Simulation summary

1. Na₇ScSe₂ (space group R3̄m): DFT-r2SCAN volume of the conventional unit cell (hexagonal axes) 987.6 Å³, number of atoms in the cell 30
2. Cd₅Te₆Zn (space group P3m1): DFT-PBEsol volume of the conventional unit cell (12 atoms) 397.3 Å³
3. Mn4Rh4Co3IrSi4 (space group P-43m): DFT-PBEsol volume of the conventional unit cell (16 atoms) 195.8 Å³
4. Fe₆GeMn (space group P6̄m2): DFT-r2SCAN volume of the conventional unit cell 97.20 Å³, number of formula units Z 1
5. MgCu2Se2 (space group R-3m): DFT-HSE06 volume of the conventional unit cell (hexagonal axes) 273.8 Å³, number of formula units Z 3, volume per atom 18.25 Å³
6. AlAs₇Ga₆ (space group R3): DFT-r2SCAN volume of the conventional unit cell (hexagonal axes, Z = 3) 956.3 Å³
7. InPdSn₂ (space group P3̄m1): WC volume of the conventional unit cell (Z = 1) 96.55 Å³
8. C₃N₃Ta₅ (space group Cmcm): DFT-r2SCAN volume of the conventional unit cell 1026 Å³, number of atoms in the cell 88
9. C₂PtRb₂ (space group P3̄m1): DFT-r2SCAN volume of the conventional unit cell (5 atoms) 131.4 Å³
10. Ge₂Se₃Sn₂Te (space group Pm): DFT (LDA) volume of the conventional unit cell 196.9 Å³, number of formula units Z 1
11. LaGaSe2 (space group R-3m): DFT-HSE06 volume of the conventional unit cell (hexagonal axes) 356.4 Å³, number of formula units Z 3, volume per atom 29.70 Å³
12. GaK₃Te₃ (space group P2₁/c): PET-OMat-S (machine-learned potential) volume of the conventional unit cell 1137 Å³, number of atoms in the cell 28
13. BeCu₂S₄Zr (space group Ama2): DFT-r2SCAN volume of the conventional unit cell 567.5 Å³, number of atoms in the cell 32
14. Ba3Fe2O5Te (space group P4/mmm): DFT-PBEsol volume of the conventional unit cell (11 atoms) 192.6 Å³, volume per atom 17.51 Å³
15. Ag₄Ba₃Se₆Sr (space group Cm): N12 volume of the conventional unit cell (28 atoms) 759.6 Å³, volume per atom 27.13 Å³
16. C₂₈H₂₈N₄O₂S₂ (space group P1̄): r2SCAN+rVV10 volume of the conventional unit cell (64 atoms) 612.5 Å³